formula & symmetry & method & volume per atom [Å3/atom] \\
\hline
D0a Cu3Al & - & r2SCAN+rVV10 & 12 \\
HfSnN2 & #160 & r2SCAN+rVV10 & 15 \\